Crystal & Symmetry & Method & Result \\
\hline
LaGa2 & P6/mmm & PBEsol & volume of the unit cell 69.83 Å³; number of atoms in the cell 3 \\
Eu$_{4}$Sb$_{2}$O & No. 139 & r2SCAN & volume of the conventional unit cell (Z = 2) 396.5 Å³ \\
IrRuMoO$_{6}$ & No. 156 & r2SCAN & unit cell volume 87.15 Å³; number of atoms in the cell 9 \\
Ag$_{2}$CaSe$_{2}$ & No. 164 & PET-OMAD-S+D3(BJ) (machine-learned potential) & unit cell volume (Z = 1) 105.5 Å³ \\
Cd$_{2}$CoMn & No. 123 & PBEsol & unit cell volume (Z = 1) 62.22 Å³ \\
Al$_{2}$Ga$_{3}$AsSb$_{4}$ & No. 44 & r2SCAN & cell volume V 555.5 Å³; number of atoms in the cell 20 \\
cubic ZrPbO$_{3}$ & No. 221 & LDA & volume of the conventional unit cell (5 atoms) 69.32 Å³; volume per atom 13.86 Å³ \\
Fe$_{2}$Ba$_{2}$OS$_{2}$F$_{2}$ & No. 139 & r2SCAN & volume of the unit cell 324.0 Å³; number of atoms in the cell 18 \\
ordered Ga$_{0.25}$Al$_{0.75}$As & No. 215 & r2SCAN & conventional cell volume 182.7 Å³; number of atoms in the cell 8; volume per atom 22.84 Å³ \\
B3 BeSe & - & LAK & unit cell volume (8 atoms) 140.7 Å³ \\
Mn$_{2}$LaGe$_{2}$N & No. 65 & HSE06 & unit cell volume (12 atoms) 203.5 Å³ \\
SnZnCl$_{6}$ & No. 148 & PET-OMat-S (machine-learned potential) & unit cell volume (hexagonal axes) 587.3 Å³; number of atoms in the cell 24 \\
BaBe2As2 & P-3m1 & r2SCAN & conventional cell volume (5 atoms) 103.5 Å³; volume per atom 20.70 Å³ \\
K$_{3}$Fe$_{2}$O$_{7}$P & No. 8 & PBE & volume of the unit cell 448.5 Å³; number of atoms in the cell 26; volume per atom 17.25 Å³ \\
wurtzite HgTe & P63mc & PET-MAD-S 1.6+D3(BJ) (machine-learned potential) & volume of the unit cell (Z = 2) 139.7 Å³ \\
YAgCuIn & F-43m & r2SCAN & volume of the conventional unit cell 313.3 Å³; number of formula units Z 4 \\
Ga7AlO12 & P-1 & r2SCAN & volume of the conventional unit cell 413.6 Å³; number of formula units Z 2 \\
CuCeNaTe$_{3}$ & No. 63 & r²SCAN+rVV10 & cell volume 701.5 Å³; number of formula units Z 4 \\
RbK2Cu3P2 & R-3m & r2SCAN & volume of the conventional unit cell (hexagonal axes, 24 atoms) 568.6 Å³ \\
Th$_{2}$S$_{3}$ & No. 62 & revPBE & unit-cell volume 474.0 Å³; number of atoms in the cell 20 \\
bcc Au & - & EAM (force field) & conventional cell volume 33.44 Å³; number of atoms in the cell 2 \\
TaTiLuO$_{6}$ & No. 33 & r2SCAN & volume of the unit cell 412.6 Å³; number of atoms in the cell 36 \\
TlFe$_{2}$Se$_{2}$ & No. 139 & PBEsol & cell volume V 195.3 Å³; number of atoms in the cell 10; volume per atom 19.53 Å³ \\
B1 BaSe & - & PBEsol & volume of the conventional unit cell (8 atoms) 284.8 Å³; volume per atom 35.60 Å³ \\